Simulation summary

* HfZrIn [I4mm]: DFT-r2SCAN unsigned quadrupole coupling constant (QCC) of Zr 14.1 MHz, frequency of the uppermost Zr NQR line 4.24 MHz, main component Vzz of the EFG tensor at In -2.83 ×10²¹ V/m², indium electric field gradient (EFG) asymmetry parameter 0.00, unsigned quadrupole coupling constant (QCC) of In 52.8 MHz, frequency of the uppermost In NQR line 8.80 MHz
* CoYb2H5 [I4mm]: DFT-r2SCAN formation energy per atom -0.57 eV per atom
* Mg3CuN [Pm-3m]: DFT-PBEsol Poisson's ratio from the Hill-averaged bulk and shear moduli 0.238, aggregate compressional wave velocity VP 6.689 km s⁻¹, transverse elastic wave velocity in the polycrystal 3.920 km s⁻¹, Debye temperature from elastic constants 526.8 K
* ordered Mg0.8Zn0.2O [C2/m], aluminum substituting for magnesium, site multiplicity 4, Wyckoff letter i, coordinates 0.2, 0, 0.8: DD-RSH-CAM (0/+) defect level above the top of the valence band 7.26 eV, (0/+) defect level below the bottom of the conduction band 0.04 eV
* (001)-oriented CaGeO3 surface [C2/c], t_film = 8.0 Å: MS0 CBM depth below vacuum 3.27 eV
* CaBi2O5 [Cmcm]: DFT-r2SCAN mean atoms-in-molecules (AIM) basin volume for Ca 12.7 Å3, mean atoms-in-molecules (AIM) basin volume for Bi 16.5 Å3, mean atoms-in-molecules (AIM) basin volume for O 17.4 Å3
* monoclinic ZrO2 [P21/c], oxygen–titanium complex (O_i–Ti_Zr): PBE0 (+/2+) defect level above the top of the valence band 1.41 eV, (0/+) defect level above the top of the valence band 1.66 eV, (2-/0) defect level above the top of the valence band 2.74 eV
* Sn2Gd2O7 [Fd-3m]: derived from displacements and Berry phases for the dielectric response (r2SCAN) average polar-mode frequency ⟨ω⟩ 158 1/cm
* La36Mo5O72S [P-1]: DFT-HSE06 computed energy gap including spin-orbit interaction 3.26 eV
* Co2TaZr2 [Immm]: DFT-r2SCAN shear modulus G 43.6 GPa, Young's modulus (Y) 120 GPa, Poisson's ratio σ 0.38, density 9.49 g/cm³, modulus of hydrostatic compression 164 GPa, universal elastic anisotropy index 0.29
* IrCaLi2Cl8 [P-1]: r2SCAN+rVV10 maximum sphere-projected spin moment 0.48 μ_B
* ZrTiNi2 [Amm2], (001) surface, slab: large: BEEF-vdW, on RPBE's structures BEEF-vdW adsorption energy of CO -1.94 eV
* Zn2IrHf [Pmmn]: DFT-r2SCAN NN Ir–Zn separation 2.64 Å, NN Hf–Ir separation 2.71 Å
* ordered TiTe1.5S1.5 [Pm]: r2SCAN+rVV10 computed energy band gap 0.00 eV
* Ir2SrP2 [P3221]: HSE06 + spin-orbit coupling intrinsic carrier conc. (T = 300 K) 4.5e+15 per cm³, intrinsic carrier conc. (T = 600 K) 2.1e+18 per cm³, intrinsic carrier conc. (T = 900 K) 2.2e+19 per cm³
* AlRhIrMg [F-43m]: DFT-PBEsol mean density of states in a window of roughly ±0.2 eV centred on EF 0.262 states/eV per atom, mean Fermi speed 9.442 10⁵ m/s, Hill shear modulus 106.8 GPa, isotropic Young's modulus in the Voigt–Reuss–Hill (VRH) scheme 269.4 GPa, C11 317.7 GPa, C12 123.1 GPa